DFT results

Q: What does r²SCAN give for AlAsO₄ (aluminum orthoarsenate) (space group Cmmm, No. 65)?
A: The crystal density is 5.13 g/cc and the cohesion energy is 5.14 eV atom⁻¹.
As measured, AlAsO4 (alarsite, P3121) has a density of 3.32 g/cm³.

Q: What does r2SCAN+D4 give for LiLaOI₂ (space group P4/nmm, No. 129)?
A: The crystal density is 4.91 g/cc and the ΔE vs. competing phases is 41 meV/atom.

Task: estimate the r²SCAN result for CuNbF₆ (space group C2/m, No. 12).
Answer: crystal density 3.78 g/cc, ΔE vs. competing phases 32 meV/atom and cohesion energy 4.77 eV atom⁻¹

Task: estimate the r2SCAN+U result for BaMnFe₃O₇ (space group P2₁/c, No. 14).
Answer: crystal density 4.89 g/cc

Task: estimate the r²SCAN result for PdF₄ (palladium(IV) fluoride) (space group Fdd2, No. 43).
Answer: crystal density 4.84 g/cc and cohesion energy 2.89 eV atom⁻¹

Q: What does r²SCAN give for spinel calcium chromite?
A: The crystal density is 4.23 g/cc and the cohesion energy is 5.57 eV atom⁻¹.
Measurements on CaCr2O4 (phase not stated) find a density of 4.8 g/cm³ (pycnometry).

Task: estimate the r2SCAN+rVV10 result for BrCl (bromine(I) chloride) (space group P1̄, No. 2).
Answer: crystal density 3.31 g/cc, ΔE vs. competing phases 81 meV/atom and cohesion energy 1.45 eV atom⁻¹

Task: estimate the r²SCAN result for BaThI₆ (space group C2, No. 5).
Answer: crystal density 4.34 g/cc, ΔE vs. competing phases 32 meV/atom and cohesion energy 3.58 eV atom⁻¹

Q: What does r²SCAN give for CeIr₂Sn₂ (space group P4/nmm, No. 129)?
A: The crystal density is 11.71 g/cc, the cohesion energy is 5.58 eV atom⁻¹ and the density of states at the Fermi level is 0.56 per eV per atom.

Q: What does r2SCAN+rVV10 give for SnS (stannous sulfide) (space group Ama2, No. 40)?
A: The crystal density is 5.13 g/cc, the ΔE vs. competing phases is 19 meV/atom and the cohesion energy is 3.77 eV atom⁻¹.
When SnS (Pnma) is measured, the cohesive energy is 682 kJ/mol (heats of formation). When SnS (herzenbergite, Pnma) is measured, the density is 5.2 g/cm³ (from X-ray cell).

Task: estimate the r²SCAN result for MnSnS₂ (space group Pmmn, No. 59).
Answer: crystal density 3.99 g/cc and cohesion energy 3.82 eV atom⁻¹

Task: estimate the r2SCAN+D4 result for (SeCl3)(SO3Cl) (space group R-3).
Answer: crystal density 2.54 g/cc and ΔE vs. competing phases 40 meV/atom